Calculated properties

[r2SCAN+U] orthorhombic MnO₈SbV₂ (Cmmm) (remark: has imaginary modes; without LO-TO splitting): ω_max(Γ) = 793 1/cm
[PET-OMat-S (machine-learned potential)] monoclinic Al₄As₄GaInP₂ (Cm) (remark: without LO-TO splitting): ω_max(Γ) = 419 1/cm
[r2SCAN+U] rhombohedral CrLaO₃ (R3̄c) (remark: without LO-TO splitting): ω_max(Γ) = 744 1/cm
[MACE-MPA-0 (machine-learned potential)] HfCo2ZnGe2 (P-3m1) (remark: without LO-TO splitting): ω_max(Γ) = 244 1/cm
[DFT-r2SCAN] Y2MoSiO8 (I-4) (remark: without LO-TO splitting): ω_max(Γ) = 896 1/cm
[DFT-r2SCAN] orthorhombic Cd₂S₅Zn₃ (Imm2) (remark: without LO-TO splitting): ω_max(Γ) = 327 1/cm
[PET-OMat-S (machine-learned potential)] tetragonal NbRu₂Ti₃ (P4/mmm) (remark: without LO-TO splitting): ω_max(Γ) = 334 1/cm
[DFT-r2SCAN] tetragonal N₂TaTi (P4/mmm) (remark: has imaginary modes; without LO-TO splitting): ω_max(Γ) = 532 1/cm
[DFT-r2SCAN] AgZn2GaTe4 (I-42m) (remark: without LO-TO splitting): ω_max(Γ) = 205 1/cm
[DFT-r2SCAN] thortveitite-type As₂Cu₂O₇ (remark: has imaginary modes; without LO-TO splitting): ω_max(Γ) = 980 1/cm
[SevenNet-0 (machine-learned potential)] Rb2NaIrO6 (Fm-3m) (remark: without LO-TO splitting): ω_max(Γ) = 718 1/cm
[DFT-r2SCAN] tetragonal Al₄As₃GaP₂ (I4̄m2), uniaxial strain ∥ [110]: -1.5% (remark: without LO-TO splitting): ω_max(Γ) = 444 1/cm